DFT results

α-N (Pa-3, No. 205) by r2SCAN+rVV10 → electron density of states mass 3.7 m_e, effective density of conduction states at 300 K 1.8e+20 per cm³, distance to the next conduction band 0.00 eV, hole mass 12 m_e, hole density of states mass 32 m_e, effective density of valence states at 300 K 4.4e+21 per cm³